First-principles data

compound & symmetry & system & method & remark & result \\
\hline
In7GaP8 & F-43m & electrons & HSE06+SOC & - & S (300 K, doping 1e+18 cm⁻³) -208 μV K⁻¹; S (300 K, doping 1e+19 cm⁻³) -68 μV K⁻¹ \\
K₂(OH)Br & P2₁/m & CB electrons & HSE06+SOC & - & S (300 K, doping 1e+18 cm⁻³) -383 μV K⁻¹; S (300 K, doping 1e+19 cm⁻³) -194 μV K⁻¹; S (300 K, doping 1e+20 cm⁻³) -59 μV K⁻¹ \\
β′-As2Te3 & P21/m & holes & r2SCAN+SOC & The undoped crystal's own electrons and holes change the coefficient by 10 μV/K or more up to 10¹⁹ per cm³ at 600 K and up to 10²⁰ at 900 K, and the second set's often at heavier doping and lower temperature too. Those values, of which some even have their sign reversed, hang on the gap, and on giving electrons and holes the same relaxation time. r2SCAN usually makes a gap too narrow. In the DFT code and without spin-orbit coupling, HSE06 gives these bands a gap of 0.62 eV & S (300 K, doping 1e+18 cm⁻³) 442 μV K⁻¹; S (300 K, doping 1e+19 cm⁻³) 257 μV K⁻¹; S (300 K, doping 1e+20 cm⁻³) 112 μV K⁻¹; S (300 K, doping 1e+21 cm⁻³) 41 μV K⁻¹ \\
ZnScGaO4 & R3m & electrons & HSE06+SOC & - & S (300 K, doping 1e+18 cm⁻³) -366 μV K⁻¹; S (300 K, doping 1e+19 cm⁻³) -179 μV K⁻¹; S (300 K, doping 1e+20 cm⁻³) -53 μV K⁻¹ \\
Nb(S2)(P2S6) & Cmce & holes & HSE06+SOC & The holes are so heavy that they may hop rather than move in bands, which the calculation assumes & S (300 K, doping 1e+18 cm⁻³) 709 μV K⁻¹; S (300 K, doping 1e+19 cm⁻³) 510 μV K⁻¹; S (300 K, doping 1e+20 cm⁻³) 310 μV K⁻¹; S (300 K, doping 1e+21 cm⁻³) 95 μV K⁻¹ \\
Ba₂SrWO₆ & R-3 & CB electrons & r2SCAN+SOC & - & S (300 K, doping 1e+18 cm⁻³) -592 μV K⁻¹; S (300 K, doping 1e+19 cm⁻³) -394 μV K⁻¹; S (300 K, doping 1e+20 cm⁻³) -205 μV K⁻¹; S (300 K, doping 1e+21 cm⁻³) -66 μV K⁻¹ \\
KCuZrSe₃ & Cmcm & p-type carriers & HSE06+SOC & - & S (300 K, doping 1e+18 cm⁻³) 453 μV K⁻¹; S (300 K, doping 1e+19 cm⁻³) 261 μV K⁻¹; S (300 K, doping 1e+20 cm⁻³) 98 μV K⁻¹; S (300 K, doping 1e+21 cm⁻³) 31 μV K⁻¹ \\
r-boron nitride & - & CB electrons & HSE06+SOC & - & S (300 K, doping 1e+18 cm⁻³) -553 μV K⁻¹; S (300 K, doping 1e+19 cm⁻³) -356 μV K⁻¹; S (300 K, doping 1e+20 cm⁻³) -171 μV K⁻¹; S (300 K, doping 1e+21 cm⁻³) -50 μV K⁻¹ \\
magnesium metastannate & I4/mcm & CB electrons & HSE06+SOC & - & S (300 K, doping 1e+18 cm⁻³) -324 μV K⁻¹; S (300 K, doping 1e+19 cm⁻³) -143 μV K⁻¹; S (300 K, doping 1e+20 cm⁻³) -38 μV K⁻¹ \\
Bi₂Sn₅S₈ & P-3m1 & CB electrons & r2SCAN+SOC & The undoped crystal's own electrons and holes change the coefficient by 10 μV/K or more up to 10²⁰ per cm³ at 300 K, up to 10²⁰ at 600 K and up to 10²⁰ at 900 K, and the second set's often at heavier doping and lower temperature too. Those values, of which some even have their sign reversed, hang on the overlap, and on giving electrons and holes the same relaxation time. r2SCAN can close a real gap. HSE06 gives these bands no gap & S (300 K, doping 1e+18 cm⁻³) 12 μV K⁻¹; S (300 K, doping 1e+19 cm⁻³) 12 μV K⁻¹; S (300 K, doping 1e+20 cm⁻³) 15 μV K⁻¹; S (300 K, doping 1e+21 cm⁻³) -33 μV K⁻¹ \\
Ca₂ZnN₂ & I4/mmm & p-type carriers & r2SCAN+SOC & The undoped crystal's own electrons and holes change the coefficient by 10 μV/K or more up to 10¹⁹ per cm³ at 900 K, and the second set's often at heavier doping and lower temperature too. Those values hang on the gap, and on giving electrons and holes the same relaxation time. r2SCAN usually makes a gap too narrow. HSE06 gives these bands a gap of 1.63 eV & S (300 K, doping 1e+18 cm⁻³) 589 μV K⁻¹; S (300 K, doping 1e+19 cm⁻³) 393 μV K⁻¹; S (300 K, doping 1e+20 cm⁻³) 210 μV K⁻¹; S (300 K, doping 1e+21 cm⁻³) 68 μV K⁻¹ \\
bis(thiourea) cadmium thiocyanate & P-1 & p-type carriers & HSE06+SOC & The holes are so heavy that they may hop rather than move in bands, which the calculation assumes & S (300 K, doping 1e+18 cm⁻³) 753 μV K⁻¹; S (300 K, doping 1e+19 cm⁻³) 555 μV K⁻¹; S (300 K, doping 1e+20 cm⁻³) 358 μV K⁻¹; S (300 K, doping 1e+21 cm⁻³) 168 μV K⁻¹ \\
La6Ge3S14 & P3 & holes & HSE06+SOC & - & S (300 K, doping 1e+18 cm⁻³) 611 μV K⁻¹; S (300 K, doping 1e+19 cm⁻³) 413 μV K⁻¹; S (300 K, doping 1e+20 cm⁻³) 214 μV K⁻¹; S (300 K, doping 1e+21 cm⁻³) 19 μV K⁻¹ \\
BaCaGe & Pnma & p-type carriers & HSE06+SOC & - & S (300 K, doping 1e+18 cm⁻³) 605 μV K⁻¹; S (300 K, doping 1e+19 cm⁻³) 406 μV K⁻¹; S (300 K, doping 1e+20 cm⁻³) 207 μV K⁻¹; S (300 K, doping 1e+21 cm⁻³) 63 μV K⁻¹ \\
Mg₂ZnTe₃ & Cc & CB electrons & HSE06+SOC & - & S (300 K, doping 1e+18 cm⁻³) -267 μV K⁻¹; S (300 K, doping 1e+19 cm⁻³) -102 μV K⁻¹; S (300 K, doping 1e+20 cm⁻³) -38 μV K⁻¹ \\
Ag2SiTe2Se & Cmc21 & electrons & r2SCAN+SOC & The undoped crystal's own electrons and holes change the coefficient by 10 μV/K or more up to 10¹⁸ per cm³ at 900 K, and the second set's often at heavier doping and lower temperature too. Those values hang on the gap, and on giving electrons and holes the same relaxation time. r2SCAN usually makes a gap too narrow. HSE06 gives these bands a gap of 1.03 eV & S (300 K, doping 1e+18 cm⁻³) -254 μV K⁻¹; S (300 K, doping 1e+19 cm⁻³) -99 μV K⁻¹; S (300 K, doping 1e+20 cm⁻³) -73 μV K⁻¹; S (300 K, doping 1e+21 cm⁻³) -48 μV K⁻¹ \\